DFT results

We ran RPBE on a (001)-oriented surface of DyFe2Al2B (P4/mmm) and found that its oxygen adsorption energy calculated with the RPBE functional is -2.79 eV.
We ran r2SCAN on Sc2IrAl (P4/mmm) and found that its volume is 17.9 A^3/atom.
When Pd5GeBi (P4/mmm) is calculated with r2SCAN, the bandwidth of hyperbolic dispersion is 0.00 eV and the mean interband ε″ (800–2500 nm) is 41.
When LaNiRhGaP (P4/nmm) is calculated with r2SCAN, the σ_abs/V for a small spherical nanoparticle in water at λ = 400–700 nm is 18 μm²/μm³ and the σ_abs/V for a small spherical nanoparticle in water at λ = 700–1350 nm is 5.9 μm²/μm³.
We ran PET-OMAD-S (machine-learned potential) on CsAlS2 (C2/c) (-0.75% uniaxial strain along [010]) and found that its volume is 29.9 A^3/atom.
We ran r2SCAN on BiFeIrO6 (P-31c) and found that its Fermi-level density of states g(E_F) in the presence of SOC is 0.37 per eV per atom.
We ran HSE06 on CaW2O6 (Pnma) (remark: the magnetic order is undecided) and found that its total magnetic moment per atom is 0.11 μB per atom.
We ran r²SCAN+rVV10 on Cu2ZnSiS4 (010) on top of Cd2GeAs4 (100) and found that its work of separation is 0.61 J/m^2, its smallest cross-interface atomic separation is 2.37 Å and its interfacial dipole is 0.07 eV.
When AgCu8 (I4/mmm) is calculated with BEEF-vdW, the N(E) within ~0.2 eV of E_F is 0.300 states/eV per atom.
We ran r2SCAN on Sr2Au15Sb2 (R-3m) and found that its free-carrier plasma energy without interband screening is 3.94 eV, its lowest bare plasma energy over all polarisations is 3.29 eV, its −ε′/ε″ (633 nm) is 0.60, its opaque-surface solar absorptance α_sol is 33 %, its visible light transmission (VLT) through a 10 nm film is 31 % and its bandwidth of hyperbolic dispersion is 0.00 eV.
We ran r2SCAN on a (101)-oriented surface of ErRh2Si2 (I4/mmm) (terminated by a half layer of Er over Rh) and found that its surface energy γ is 2.14 J/m^2.
When a neutral O-site vacancy (site 2 of 5) in LiUBO5 (P2_1/c) (32-atom cell) is calculated with PBEsol, the average outward displacement of the defect's nearest neighbors is 0.450 Å and the largest displacement of a host atom is 0.591 Å.
We ran r2SCAN on Rh5Pt7 (C2/m) and found that its N(E) within ~0.4 eV of E_F is 1.535 states/eV per atom.
We ran r²SCAN+rVV10 on Ni2Si (100) on top of Ni2Ge (100) and found that its work of separation is 4.03 J/m^2, its smallest cross-interface atomic separation is 2.28 Å and its work function difference (Ni2Si minus Ni2Ge) is -0.0813 eV.
We ran r²SCAN+rVV10 on NiSi (111) on top of CuTe (001) and found that its work of separation is 1.20 J/m^2, its smallest cross-interface atomic separation is 2.46 Å and its work function difference (NiSi minus CuTe) is -0.18 eV.
We ran r2SCAN on YCo9Ge4 (I4/mcm) and found that its ΔE_f is -0.17 eV atom⁻¹.
We ran r²SCAN+rVV10 on RbLiTeS3 (Cmcm) and found that its effective hole mass along the crystallographic c axis is 0.11 m₀, its hole effective mass along a is 0.40 m₀ and its effective mass of holes in the b direction is 1.1 m₀.
When Rb3AgPd2F9 (P-3m1) is calculated with r2SCAN, the 4d-projected local density of states at the Fermi level per eV per silver atom is 0.92, the 4d-projected local density of states at the Fermi level per eV per palladium atom is 0.50 and the 2p-projected local density of states at the Fermi level per eV per fluorine atom is 0.13.
When MnP-type PtGe (wavelength: 1064, thickness: 10) is calculated with r2SCAN, the CIE 1976 colour parameter b* is -5, the chroma C* is 5, the fraction of incident solar radiation absorbed by a flat surface is 46 %, the visible light transmittance of a film 10 nm thick is 22 %, the spectral bandwidth of optical hyperbolicity is 0.00 eV and the reflectance difference between polarizations at 1064 nm is 18 points.
We ran r2SCAN on CoPtZnAl (F-43m) and found that its Co–Al nearest-neighbor distance is 2.58 Å, its Co–Zn nearest-neighbor distance is 2.58 Å and its Pt–Zn nearest-neighbor distance is 2.58 Å.
We ran r²SCAN shifted to the HSE06 gap on Ca2ScAlS5 (Cmc2_1) and found that its photon energy at which the direct absorption coefficient reaches 1 μm⁻¹ is 3.36 eV, its calculated offset of the absorption onset above the band gap is 0.49 eV, its photon energy at which the direct absorption coefficient reaches 10 μm⁻¹ is 4.15 eV, its coefficient of direct absorption for 589 nm light is 0.00 per μm and its maximum theoretical PV efficiency for a 0.5-micrometer-thick absorber (direct absorption only) is 1.9 %.
When InPS2Se2 (C2) is calculated with r²SCAN-L, the calculated lowest direct bandgap is 2.193 eV.
When Sr4GeSn (R-3m) is calculated with PET-OMAD-S (machine-learned potential) (remark: without LO-TO splitting), the highest Γ-point phonon frequency is 123 cm⁻¹.
We ran r2SCAN on DyNi12B6 (R-3m) and found that its Im ε_inter at ħω = 0.5 eV is 89, its Im ε_inter at ħω = 0.75 eV is 60, its Im ε_inter at ħω = 1 eV is 38, its Im ε_inter at ħω = 1.25 eV is 29, its Im ε_inter at ħω = 1.5 eV is 24 and its Im ε_inter at ħω = 2 eV is 16.